First-principles data

We ran r2SCAN+D3(BJ) on GaAlTe3 (R32) and found that its conventional cell volume (hexagonal axes) is 805.6 Å³, its number of formula units Z is 6 and its volume per atom is 26.85 Å³. When Zr2CrAg (P4/mmm, #123) is calculated with r2SCAN, the conventional cell volume is 74.19 Å³ and the number of atoms in the cell is 4.